Calculations on TiCu2Ag2Se4 (space group I-42m, no. 121) with MS-PBEl yield an electron effective mass m* of 0.82 mₑ.

Calculations on K2TlSbCl6 (space group R3) with r2SCAN+rVV10 yield an electron effective mass m* of 1.50 mₑ.

Calculations on OsLiF6 (space group P312, no. 149) with DFT (PBEsol) (remark: doubtful) yield an electron effective mass m* of 6.67 mₑ.

Calculations on AlCa2SbO6 (space group C2/m, no. 12) with HLE17 yield an electron effective mass m* of 0.52 mₑ.

Calculations on Al2Li2SiS6 (space group Cc, no. 9) (constrained to the Li2Ga2SiS6 lattice) with SOGGA yield an electron effective mass m* of 0.43 mₑ.

With r2SCAN+rVV10, we obtain for C9H14O5 (space group P2_1, no. 4) an electron effective mass m* of 14.00 mₑ.

With r2SCAN meta-GGA, we obtain for Cs2CdCr4O14·2H2O (space group P-1, no. 2) an electron effective mass m* of 29.00 mₑ.

Calculations on HgLiCsBr4 (space group P2_1/m, no. 11) with r2SCAN+rVV10 yield an electron effective mass m* of 0.60 mₑ.

Calculations on Mg3As2O8 (space group Cmce, no. 64) with MS-PBEl yield an electron effective mass m* of 0.40 mₑ.

With r2SCAN meta-GGA, we obtain for NpAuAg2O6 (space group C2/m, no. 12) an electron effective mass m* of 2.00 mₑ.

Calculations on HgBeGeSe4 (space group I-4, no. 82) with DFT-LDA yield an electron effective mass m* of 0.10 mₑ.

Calculations on perovskite CaRbH3 with DFT-LDA yield an electron effective mass m* of 0.46 mₑ.

With r2SCAN+rVV10, we obtain for C3H8ON2 (space group Fdd2, no. 43) an electron effective mass m* of 0.94 mₑ.

With HSE06 hybrid DFT, we obtain for HgAu2SiSSe3 (space group Cm, no. 8) (remark: doubtful: it relaxed to a cell whose proportions differ from the given one's by over 8%) an electron effective mass m* of 0.44 mₑ.

With r2SCAN+U, we obtain for Fr2LiMnO4 (space group Cmc21) an electron effective mass m* of 4.10 mₑ.

With r2SCAN meta-GGA, we obtain for Cu2Te2O5Br2 (space group P-4) an electron effective mass m* of 14.00 mₑ.